Calculated properties

- orthorhombic YF3 [Pnma], F 1s core level, reference: LiF, in space group 225: r2SCAN meta-GGA BE shift -0.39 eV, initial-state component of the XPS chemical shift 0.44 eV, final-state screening contribution to the chemical shift -0.83 eV
- tetragonal CeYAsO₂ [I4mm], Ce 3d core level, reference: α-cerium, in space group 225: r2SCAN meta-GGA BE shift 1.17 eV, initial-state component of the XPS chemical shift 1.00 eV, final-state screening contribution to the chemical shift 0.16 eV